Computed values

Within PBEsol+DMFT, rhombohedral Mg4Rh3Ir intermetallic (R-3m) is found to have an electronic heat capacity coefficient of 10.672 mJ/(mol K²). Within PBEsol+DMFT, tetragonal Pt4CoAl5 intermetallic (P4/mmm) (shear strain of +4.5% between the [001] and [100] directions) is found to have an electronic heat capacity coefficient of 13.27 mJ/(mol K²). Within PBEsol+DMFT, TaCo3 (Fmmm) is found to have an electronic heat capacity coefficient of 31.796 mJ/(mol K²). tetragonal LaCoGe (lanthanum cobalt germanide) (P4/nmm) was studied in PBEsol+DMFT, where its electronic heat capacity coefficient equals 11.484 mJ/(mol K²). Within PBEsol+DMFT, C15 ZrCo2 (-0.8% [001] uniaxial strain) is found to have an electronic heat capacity coefficient of 13.212 mJ/(mol K²). tetragonal RhNi3 intermetallic (I4/mmm) was studied in PBEsol+DMFT, where its electronic heat capacity coefficient equals 40.56 mJ/(mol K²). Within PBEsol+DMFT, Ti3AlCo4 (Im-3m) is found to have an electronic heat capacity coefficient of 44.304 mJ/(mol K²). Within PBEsol+DMFT, cubic HgNi intermetallic (Pm-3m) (-1.5% equibiaxial strain in (001)) is found to have an electronic heat capacity coefficient of 4.148 mJ/(mol K²). Within PBEsol+DMFT, tetragonal Cr3S2 (chromium sulfide) (I4/mmm) is found to have an electronic heat capacity coefficient of 24.135 mJ/(mol K²). Within PBEsol+DMFT, monoclinic La3Co2Ga3 intermetallic (C2/m) is found to have an electronic heat capacity coefficient of 11.952 mJ/(mol K²). hexagonal VWSe2Te2 (P-6m2) was studied in PBEsol+DMFT, where its electronic heat capacity coefficient equals 20.958 mJ/(mol K²). Within PBEsol+DMFT, orthorhombic PdSn3P4 (palladium tin phosphide) (Fmm2) is found to have an electronic heat capacity coefficient of 0.656 mJ/(mol K²). orthorhombic TaVB4 (tantalum vanadium boride) (Pmma) was studied in PBEsol+DMFT, where its electronic heat capacity coefficient equals 7.608 mJ/(mol K²). tetragonal Ta2WV intermetallic (P4/mmm) was studied in PBEsol+DMFT, where its electronic heat capacity coefficient equals 13.968 mJ/(mol K²). Within PBEsol+DMFT, a (001) slab of orthorhombic CrIr2 intermetallic (Cmcm) (4.2 Å thick film) is found to have an electronic heat capacity coefficient of 14.850 mJ/(mol K²). tetragonal Fe3CoAl4 intermetallic (P4/mmm) (at a pressure of 4 GPa) was studied in PBEsol+DMFT, where its electronic heat capacity coefficient equals 33.928 mJ/(mol K²). A (010) slab of orthorhombic Pd3Te2 (palladium telluride) (Ibam) (10.9 Å thick film) was studied in PBEsol+DMFT, where its electronic heat capacity coefficient equals 8.110 mJ/(mol K²). tetragonal V5Te4 (vanadium telluride) (I4/m) (shear strain of +1.5% between the [001] and [110] directions) was studied in PBEsol+DMFT, where its electronic heat capacity coefficient equals 32.283 mJ/(mol K²). paramontroseite VO2 (-2% [001] uniaxial strain) was studied in PBEsol+DMFT, where its electronic heat capacity coefficient equals 27.171 mJ/(mol K²). orthorhombic TaFeP (tantalum iron phosphide) (Pnma) was studied in PBEsol+DMFT, where its electronic heat capacity coefficient equals 2.088 mJ/(mol K²). Within PBEsol+DMFT, tetragonal VW2 intermetallic (I4/mmm) is found to have an electronic heat capacity coefficient of 3.258 mJ/(mol K²). Within PBEsol+DMFT, hexagonal NiSn intermetallic (P6_3/mmc) (-1.5% [0001] uniaxial strain) is found to have an electronic heat capacity coefficient of 2.874 mJ/(mol K²). orthorhombic Ba2CuO3 (barium copper oxide) (Immm) was studied in PBEsol+DMFT, where its electronic heat capacity coefficient equals 1.980 mJ/(mol K²). tetragonal Sc2NiZn intermetallic (P4/mmm) was studied in PBEsol+DMFT, where its electronic heat capacity coefficient equals 6.292 mJ/(mol K²). Within PBEsol+DMFT, monoclinic Ag2Pd2Ni intermetallic (P2/m) is found to have an electronic heat capacity coefficient of 16.475 mJ/(mol K²). orthorhombic Ti2AlO5 (titanium aluminum oxide) (Cmcm) was studied in PBEsol+DMFT, where its electronic heat capacity coefficient equals 9.288 mJ/(mol K²). hexagonal ordered Cr2In0.5Al0.5C (P-6m2) was studied in PBEsol+DMFT, where its electronic heat capacity coefficient equals 9.964 mJ/(mol K²). orthorhombic Nb2InB2 (niobium indium boride) (Cmmm) was studied in PBEsol+DMFT, where its electronic heat capacity coefficient equals 8.715 mJ/(mol K²). tetragonal MnFeAl intermetallic (P4/nmm) was studied in PBEsol+DMFT, where its electronic heat capacity coefficient equals 26.355 mJ/(mol K²). Within PBEsol+DMFT, Hf3Zr3MnInBi (P3) (2 + 2 superlattice) is found to have an electronic heat capacity coefficient of 26.190 mJ/(mol K²). orthorhombic TiWMoCo intermetallic (Imm2) (fixed TiNbMoCo cell) was studied in PBEsol+DMFT, where its electronic heat capacity coefficient equals 18.424 mJ/(mol K²). Within PBEsol+DMFT, orthorhombic TiTa3Si2 (titanium tantalum silicide) (Fmm2) is found to have an electronic heat capacity coefficient of 9.492 mJ/(mol K²).